DFT results

[r²SCAN+rVV10] In(101) on top of corundum-structured In2O3(01−12) (remark: this method failed a lab check: a work of adhesion's change between two substrates): reversible work per unit area to separate the interface into two free surfaces = 1.24 J m⁻², work of adhesion (capped at twice the metal surface energy) = 1.03 J m⁻², wetting angle θ = 0 deg
[r²SCAN+rVV10] BiO2(100) (C2/c) covered by MgMoN2(0001) (P63/mmc): work per unit area to separate the interface into two free surfaces = 2.98 J m⁻², minimum interfacial distance = 1.93 Å, interface dipole potential = -2.03 eV
[r²SCAN+rVV10] Pnma CaMnO3(010) on R-3c NaNO3(10-11): work per unit area to separate the interface into two free surfaces = 0.75 J m⁻², minimum interfacial distance = 1.98 Å, interface dipole potential = 1.09 eV
[r²SCAN+rVV10] Cu(100) (Fm-3m) covered by ScGe(111) (Cmcm), coincidence cell 3: work per unit area to separate the interface into two free surfaces = 2.41 J m⁻², minimum interfacial distance = 2.32 Å, work function difference (ScGe minus Cu) = -0.337 eV
[r²SCAN+rVV10] Pnma SrNbO3(010) on P63/mmc MoSe2(0001) (remark: this method failed a lab check: work of separation): work per unit area to separate the interface into two free surfaces = 1.04 J m⁻²
[r²SCAN+rVV10] TiSi2(001) (Fddd) covered by Nb2GaC(0001) (P63/mmc): work per unit area to separate the interface into two free surfaces = 4.67 J m⁻², minimum interfacial distance = 2.52 Å, work function difference (Nb2GaC minus TiSi2) = 1.06 eV
[r²SCAN+rVV10] bilayer ThNI: energy per unit area required to separate the layers = 0.275 J m⁻², tangential stiffness = 17.7 GPa/nm, van der Waals gap (nucleus to nucleus) = 3.062 Å
[r²SCAN+rVV10] Au(111) on SrO(001) (rock salt structure) (remark: this method failed a lab check: a work of adhesion's change between two substrates): reversible work per unit area to separate the interface into two free surfaces = 0.86 J m⁻², work of adhesion (capped at twice the metal surface energy) = 0.86 J m⁻², wetting angle θ = 107 deg